Computed values

According to r2SCAN, La4IrGe (P21/m) has a net spin moment (with spin-orbit coupling) of 0.68 μB per formula unit.
According to r2SCAN, monoclinic Ir1 Pd2 Y8 (C2/m, No. 12) has a net spin moment (with spin-orbit coupling) of 0.44 μB per formula unit.
According to r2SCAN, tetragonal Hf2 Mg1 Ni9 (P4/mmm, No. 123) has a net spin moment (with spin-orbit coupling) of 1.30 μB per formula unit.
According to r2SCAN, Y5Mg4Hf (P4/mmm) has a net spin moment (with spin-orbit coupling) of 0.76 μB per formula unit.